Crystal	Space group	Method	Result
FeMn₃Ge₃	P1̄, triclinic	r2SCAN meta-GGA	unit-cell volume (Z = 2) 200.1 Å³
NiAs-type BiPt	P6₃/mmc, hexagonal	DFT (PBEsol)	volume of the unit cell 90.53 Å³; number of formula units Z 2
Al₂Ta	Fm3̄m, cubic	r2SCAN meta-GGA	unit cell volume (12 atoms) 242.3 Å³
AlAgSe₂	P4₂/m, tetragonal	PET-OMAD-S (machine-learned potential)	unit cell volume (Z = 2) 223.5 Å³; volume per atom 27.94 Å³